Y3MnAl3Pb2 (space group P-62m) by GGA-PBEsol -> D(E) averaged from about 0.2 eV below to about 0.2 eV above EF 0.675 states/eV per atom, DOS spin polarization near EF -63.88 %, maximum local spin moment 1.837 Bohr magnetons